Task: estimate the PBE0@PBE result for InAl2P2As (I-4m2).
Answer: theoretical band gap 2.81 eV